Calculated properties

According to Boltzmann equation in r²SCAN+rVV10, Te4S [C2] (temperature: 300) has a directionally averaged lattice thermal conductivity κL at 300 K from the r2SCAN phonon BTE of 0.81 W/mK, a κ_lat along the lowest-conductivity axis (T = 300 K, BTE, r²SCAN) of 0.60 W/mK, a ratio of maximum to minimum directional lattice thermal conductivity at 300 K from the Boltzmann transport equation with the r2SCAN functional of 1.91, a mean fractional phonon linewidth at T = 300 K from r²SCAN Boltzmann transport calculations of 2.97 % and an off-diagonal share of the lattice thermal conductivity at 300 K from r2SCAN Boltzmann transport of 14.77 %.
According to Boltzmann equation in r²SCAN, Li3BaYMg2Sb4 [P3m1] (temperature: 300) has a directionally averaged lattice thermal conductivity κL at 300 K from the r2SCAN phonon BTE of 2.76 W/mK, a κ_lat along the lowest-conductivity axis (T = 300 K, BTE, r²SCAN) of 2.02 W/mK, a ratio of maximum to minimum directional lattice thermal conductivity at 300 K from the Boltzmann transport equation with the r2SCAN functional of 1.56, a mean fractional phonon linewidth at T = 300 K from r²SCAN Boltzmann transport calculations of 2.30 % and an off-diagonal share of the lattice thermal conductivity at 300 K from r2SCAN Boltzmann transport of 4.10 %.
At the Boltzmann equation in r²SCAN+rVV10 level, KTlIn2TeSe3 [P2_1] (temperature: 300) shows a directionally averaged lattice thermal conductivity κL at 300 K from the r2SCAN phonon BTE of 0.55 W/mK, a κ_lat along the lowest-conductivity axis (T = 300 K, BTE, r²SCAN) of 0.33 W/mK, a ratio of maximum to minimum directional lattice thermal conductivity at 300 K from the Boltzmann transport equation with the r2SCAN functional of 2.92, a mean fractional phonon linewidth at T = 300 K from r²SCAN Boltzmann transport calculations of 4.20 % and an off-diagonal share of the lattice thermal conductivity at 300 K from r2SCAN Boltzmann transport of 20.00 %.